Computed values

Al2Ti5N3 (0001) (R-3m, No. 166), Ti termination above N and Ti and, on the other side, Al termination above Ti, N and Ti; r²SCAN; avg. surface energy γs 2.44 J m-2; mean surface stress (fxx + fyy)/2 (tension positive) 1.2 N/m
Sr2Cu2US5 (C2/m, No. 12); HSE; theoretical direct band gap 1.78 eV
GaAl3 (Pmmm); r²SCAN (remark: metallic, and in good metals electrons carry most of the heat); bulk-to-shear modulus ratio 3.34; longitudinal wave speed cL 5.49 km s⁻¹; shear wave velocity 2.54 km s⁻¹; Debye velocity 2.86 km s⁻¹; TD 336 K; glass limit of κ_lat 0.92 W/m-K
lutetium(III) telluride (P2_1/m, No. 11); HSE; atomic volume 34.0 Å3/atom
α-sodium disulfide; r²SCAN; electron Fröhlich coupling constant 2.44; binding energy of the electron polaron 78 meV; polaron mass for electrons 0.89 m_e; hole Fröhlich parameter αh 3.30; binding energy of the hole polaron 104 meV; polaron mass for holes 3.0 m_e
Si5Se5S (Cm, No. 8), same cell size and shape as Ge5Se5S; HSE; density of states within about 0.4 eV of the Fermi energy 0.275 states/eV per atom
Ge32As33Te35 glass (at.%); r2SCAN+rVV10 (remark: a learned potential made the glass); density ρ 5.281 g/cm³; Young's modulus 30.399 GPa; mean coordination number (MCN) 2.993; mean nearest-neighbour bond distance 2.582 Å; formation energy E_f 0.086 eV per atom
Pt(001) on KCl(110) (rock salt structure); r2SCAN+rVV10 with HSE06 band edges; Schottky barrier to the conduction band 3.16 eV